DFT results

At the r2SCAN meta-GGA level, a-W₆₄Fe₁₈P₁₁N₇ (remark: a learned potential made the glass; some cells are partly ordered) shows a harmonic heat capacity (100 K) of 0.114 J/(g K), a harmonic heat capacity (150 K) of 0.142 J/(g K), a harmonic heat capacity (200 K) of 0.157 J/(g K), a harmonic heat capacity (250 K) of 0.166 J/(g K), a harmonic heat capacity (300 K) of 0.172 J/(g K) and a harmonic heat capacity (400 K) of 0.179 J/(g K).
According to r2SCAN+rVV10, a-Zr₀.₇La₀.₃O₁.₃₅N₀.₃₄ (remark: a learned potential made the glass) has a harmonic heat capacity (500 K) of 0.461 J/(g K) and a harmonic heat capacity (600 K) of 0.474 J/(g K).
At the r2SCAN+rVV10 level, a-B₂O₃-CaO-SiO₂ (molar ratio 52.7:32.1:15.3) (remark: a learned potential made the glass) shows a harmonic heat capacity (500 K) of 1.09 J/(g K) and a harmonic heat capacity (600 K) of 1.17 J/(g K).
At the r2SCAN meta-GGA level, Co₅₈Nb₁₆Si₁₆B₁₀ metallic glass (remark: a learned potential made the glass) shows a harmonic heat capacity (500 K) of 0.434 J/(g K) and a harmonic heat capacity (600 K) of 0.440 J/(g K).
According to r2SCAN+rVV10, a-Si₀.₈₅Ba₀.₁₅O₀.₇N₀.₇₆ (remark: a learned potential made the glass) has a harmonic heat capacity (500 K) of 0.735 J/(g K) and a harmonic heat capacity (600 K) of 0.783 J/(g K).
At the r2SCAN+rVV10 level, amorphous B53P26Si21 oxide (remark: a learned potential made the glass) shows a harmonic heat capacity (100 K) of 0.287 J/(g K), a harmonic heat capacity (150 K) of 0.435 J/(g K), a harmonic heat capacity (200 K) of 0.568 J/(g K), a harmonic heat capacity (250 K) of 0.685 J/(g K), a harmonic heat capacity (300 K) of 0.786 J/(g K) and a harmonic heat capacity (400 K) of 0.948 J/(g K).
According to r2SCAN+rVV10, a-ZnO-SiO₂ (molar ratio 73:27) (remark: a learned potential made the glass) has a harmonic heat capacity (500 K) of 0.651 J/(g K) and a harmonic heat capacity (600 K) of 0.676 J/(g K).
According to r2SCAN+rVV10, amorphous Si20In12Te68 (remark: a learned potential made the glass) has a harmonic heat capacity (500 K) of 0.230 J/(g K) and a harmonic heat capacity (600 K) of 0.231 J/(g K).
At the r2SCAN+rVV10 level, amorphous Sb60Se30Te10 (remark: a learned potential made the glass) shows a harmonic heat capacity (100 K) of 0.184 J/(g K), a harmonic heat capacity (150 K) of 0.206 J/(g K), a harmonic heat capacity (200 K) of 0.215 J/(g K), a harmonic heat capacity (250 K) of 0.219 J/(g K), a harmonic heat capacity (300 K) of 0.222 J/(g K) and a harmonic heat capacity (400 K) of 0.224 J/(g K).